DFT results

| Crystal | Space group | Method | Worst-axis resistivity scaling figure of merit ρ$_{0}$ × λ [×10⁻¹⁶ Ω m²] |
|---|---|---|---|
| YPd$_{3}$Ga$_{4}$ | P4/mmm, tetragonal | DFT (r2SCAN) | 15.4 |